First-principles data

r²SCAN gives CsKMnF2Cl4 (I-4m2) (remark: doubtful: the cell and its end members may not have kept one structure) a formation energy referenced to the I4/mmm phases of Cs₂MnF₂Cl₄ and K₂MnF₂Cl₄ of 14.52 meV/atom.